Computed values

orthorhombic HoTe₃ in Cmcm, No. 63 by r²SCAN+rVV10 => bulk modulus 47 GPa
Cu2MnAlSe4 in I-42m by r²SCAN => bulk modulus 66 GPa